First-principles data

[PET-OMat, harmonic, at constant volume, on a structure that the potential relaxed and DFT didn't] monoclinic BaY3InSi2 [No. 6]: MLIP harmonic CV(298 K) = 166.6 J/(mol K)
[PET-MAD, harmonic, at constant volume, on a structure that the potential relaxed and DFT didn't] BaCaPtAs2 [Cmc21]: MLIP harmonic CV(298 K) = 120.5 J/(mol K)